DFT results

1. AuCaTe3Y [Cmcm]: r²SCAN+rVV10 field gradient Vzz (Ca) -1.00 ×10²¹ V/m², field gradient's asymmetry (Ca) 0.33, quadrupole coupling size (Ca) 0.991 MHz, highest NQR line (Ca) 0.210 MHz, field gradient Vzz (Y) 2.51 ×10²¹ V/m², field gradient's asymmetry (Y) 0.91
2. C4H6CuN8 [P21/c]: r²SCAN+rVV10 field gradient Vzz (Cu) -9.39 ×10²¹ V/m², field gradient's asymmetry (Cu) 0.16, quadrupole coupling size (Cu) 49.9 MHz, highest NQR line (Cu) 25.1 MHz